Computed values

r2SCAN+rVV10 gives CaP2O6N2H6 (P21/c) a magnetic moment of 0.00 μB per atom.
r2SCAN+rVV10 with HSE06 band edges predicts that cubic Ge (111) covered by trigonal BiPO4 (0001) has a valence offset (film less substrate) of -3.38 eV and a conduction offset (film less substrate) of 1.04 eV.
r2SCAN+rVV10 predicts that CuKBr3 (P2_1/c) has a formation energy of -1.05 eV per atom.
r2SCAN+rVV10 predicts that hexagonal Be (10-11) grown on hexagonal HfB2 (10-11), lattice match 4 has a work of separation of 3.24 J/m², a shortest distance across of 1.95 Å and a contact potential of 0.807 eV.
HSE06 + spin-orbit coupling predicts that the InGaP (In fraction 0.4375)–Al0.875Ga0.125As0.8125P0.1875 heterointerface, coherently strained to (001)-oriented In0.4375Ga0.5625P has an electron barrier from the first layer into the second of -0.108 eV, a hole barrier from the first layer into the second of 0.093 eV, a calculated first layer's gap of 1.994 eV and a calculated second layer's gap of 1.979 eV.
EAM (force field) predicts that A15 Fe has a longitudinal speed of sound in a polycrystal of 5.091 km/s, a transverse speed of sound in a polycrystal of 2.580 km/s and an elastic Debye temperature of 379.6 K. In the lab, Fe (Im-3m) shows a longitudinal speed of sound of 5950 m/s (298 K, electrolytic iron), a transverse speed of sound of 3240 m/s (298 K, Armco iron) and a Debye temperature of 453 K (calorimetric, fit to whole heat capacity curve).
DFT-r2SCAN gives ZnBa2O2Br2 (C2/m) a lowest optical phonon at the zone centre (negative if imaginary) of 59.92 cm⁻¹, a mean electronic relative permittivity of 3.519 and a long-wavelength refractive index (mean over directions) of 1.876.
DFT-r2SCAN predicts that PH4Br (P4/nmm) has a r2SCAN gap without the coupling of 4.62 eV.
r2SCAN+rVV10 predicts that PuInK2Br6 (P2_1/c) has a nearest neighbours (Pu–Br) of 2.86 Å, a nearest neighbours (In–Br) of 3.19 Å and a nearest neighbours (K–Br) of 3.25 Å.
r2SCAN+U predicts that CoSn(SO4)2 (P-1) has a field gradient Vzz (Co) of 8.61 ×10²¹ V/m², a field gradient's asymmetry (Co) of 0.74, a quadrupole coupling size (Co) of 87.5 MHz, a highest NQR line (Co) of 17.6 MHz, a field gradient Vzz (Sn) of -7.53 ×10²¹ V/m² and a field gradient's asymmetry (Sn) of 0.08.
DFT-r2SCAN predicts that Fe3Ir (P63/mmc) has a magnetic moment of 0.00 μB per atom.
DFT-HSE06 gives a neutral aluminum vacancy defect (VAl) (site 4 of 5) in Al5Ga2Sb7 (R3m) (42 atoms per supercell) (remark: doubtful) a calculated widest gap near the Fermi level of 0.399 eV.
a learned potential predicts that a-Si0.53Al0.38Ti0.09O1.061N0.499 has a density of 2.793 g/cm³, a number density of 80.627 atoms/nm³ and a mean coordination of the cations of 4.180.
r2SCAN+U gives CrGaFe2O6 (Cm) an energy above competing phases of 29 meV/atom.
DFT-r2SCAN predicts that PdLaCa2Ba (P4/mmm) has a formation energy of -0.31 eV per atom.
r2SCAN with HSE06 band edges predicts that an oxygen vacancy defect (VO) in UK2O4 (I4/mmm) (4e site (0, 0, 0.15)) (remark: further charges may be stable) has a unpaired electrons (charge +2) of 0.00, a unpaired electrons (charge +1) of 1 and a unpaired electrons (charge 0) of 2.